{"formula": "GdV2B6", "sg": "P6/mmm", "xc": "DFT-PBE", "largest atomic magnetic moment [Bohr magnetons]": 6.87, "saturation magnetization [T]": 0.00, "absolute spin polarisation at the Fermi level [%]": 0.0, "min(E_non-FM) − EFM [meV per magnetic atom]": -1}
{"formula": "NiCoF6", "sg": "R-3", "xc": "r²SCAN+U", "largest atomic magnetic moment [Bohr magnetons]": 1.71, "saturation magnetization [T]": 0.40, "min(E_non-FM) − EFM [meV per magnetic atom]": 13}
{"formula": "KMoCl6", "sg": "C2", "xc": "r²SCAN+U+rVV10", "largest atomic magnetic moment [Bohr magnetons]": 0.76, "saturation magnetization [T]": 0.00, "min(E_non-FM) − EFM [meV per magnetic atom]": -1}
{"formula": "Ti4Co2AgIn4", "sg": "P2/m", "xc": "DFT (r2SCAN)", "largest atomic magnetic moment [Bohr magnetons]": 0.92, "saturation magnetization [T]": 0.00, "absolute spin polarisation at the Fermi level [%]": 0.0, "min(E_non-FM) − EFM [meV per magnetic atom]": -18}
{"formula": "Cu2MnS2", "sg": "P-3m1", "xc": "r²SCAN+rVV10", "largest atomic magnetic moment [Bohr magnetons]": 4.34, "saturation magnetization [T]": 0.00, "min(E_non-FM) − EFM [meV per magnetic atom]": -11}
{"formula": "Fe4Pt9Au3", "sg": "P4/mmm", "xc": "DFT (r2SCAN)", "remark": "the magnetic order is undecided", "largest atomic magnetic moment [Bohr magnetons]": 3.56, "saturation magnetization [T]": 0.81, "absolute spin polarisation at the Fermi level [%]": 12, "min(E_non-FM) − EFM [meV per magnetic atom]": 0.0}
{"formula": "FeNbSe3", "sg": "P21/m", "xc": "r²SCAN+rVV10", "largest atomic magnetic moment [Bohr magnetons]": 2.79, "saturation magnetization [T]": 0.00, "absolute spin polarisation at the Fermi level [%]": 0.0, "min(E_non-FM) − EFM [meV per magnetic atom]": -163}
{"formula": "A15 Nb3Au", "xc": "DFT (r2SCAN)", "largest atomic magnetic moment [Bohr magnetons]": 0.14, "saturation magnetization [T]": 0.11, "absolute spin polarisation at the Fermi level [%]": 14, "min(E_non-FM) − EFM [meV per magnetic atom]": 2}
{"formula": "Sc3Fe3SiAs2", "sg": "P-62m", "xc": "DFT (r2SCAN)", "largest atomic magnetic moment [Bohr magnetons]": 2.40, "saturation magnetization [T]": 0.19, "absolute spin polarisation at the Fermi level [%]": 19, "min(E_non-FM) − EFM [meV per magnetic atom]": -7.4}
{"formula": "KLaNiO3", "sg": "P4/mmm", "xc": "r²SCAN+U", "remark": "the magnetic order is undecided", "largest atomic magnetic moment [Bohr magnetons]": 1.20, "saturation magnetization [T]": 0.00, "absolute spin polarisation at the Fermi level [%]": 100, "min(E_non-FM) − EFM [meV per magnetic atom]": -2}
{"formula": "Mn4PdCu", "sg": "P4/mmm", "xc": "DFT (r2SCAN)", "largest atomic magnetic moment [Bohr magnetons]": 3.85, "saturation magnetization [T]": 0.00, "absolute spin polarisation at the Fermi level [%]": 0.0, "min(E_non-FM) − EFM [meV per magnetic atom]": -293}
{"formula": "Mn2OF5", "sg": "P1", "xc": "hybrid DFT (HSE06)", "largest atomic magnetic moment [Bohr magnetons]": 3.14, "saturation magnetization [T]": 0.00, "min(E_non-FM) − EFM [meV per magnetic atom]": -5}